Simulation summary

Task: estimate the r2SCAN meta-GGA result for Mn3Co4Si (space group #139).
Answer: magnetic moment 13.00 μB/formula unit

Q: What does rev-vdW-DF2 give for ICl (space group Cmcm)?
A: The magnetic moment per formula unit is 0.00 μB.